First-principles data

Hf4CoP (space group P4/mcc)
functional: PBEsol
unit cell volume: 207.6 Å³
number of formula units Z: 2
volume per atom: 17.30 Å³

BaSiP2O8 (space group C2/m)
functional: r²SCAN
unit cell volume (Z = 2): 299.2 Å³